We ran DFT (r2SCAN) on tetragonal Hf$_{3}$Ni$_{4}$ (I4/mmm, no. 139) and found that its volume of the unit cell is 211.7 Å³ and its number of formula units Z is 2.

We ran DFT-PBE on hexagonal SnGe (P6$_{3}$mc, no. 186) and found that its unit cell volume is 119.7 Å³, its number of formula units Z is 2 and its volume per atom is 29.93 Å³.